Calculated properties

compound; space group; functional; remark; magnetic moment [μB per formula unit]
La4CoIn3; P4/mmm; r²SCAN; -; 0.55
Ca23Hf4O32Ta; Cmmm; r²SCAN; -; 0.00
Hf5FeAg4; P4/mmm; rev-vdW-DF2; -; 0.43
S8Ti3V; Immm; MS-PBEl; another spin order may be lower; 1.00
Co2Na3O6Si; C2/m; r²SCAN; -; 1.00
hexagonal Laves phase Fe2Hf; -; PBE; -; 3.02
B3Li11Si2; Cmmm; PBE; -; 0.00
Cs2GeMn3P4; C222; PBE; another spin order may be lower; 5.43
CrGd2MnO6; P21/c; r2SCAN+U; -; 7.0
Ge2Na2O5; P21/c; r²SCAN; -; 0.00
CuFeO6Pb2Sr2; Pmc21; r2SCAN+U; -; 0.00
Ba2LaNb5O15; P4/mbm; r²SCAN; -; 0.00